Calculations on AlInB2N4 (space group Cm, #8) with PBEsol yield a cell volume of 160.7 Å³ and a number of formula units Z of 2. With r²SCAN, we obtain for CsNa4LiBi2 (space group P3m1, #156) a cell volume of 285.1 Å³, a number of atoms in the cell of 8 and a volume per atom of 35.63 Å³.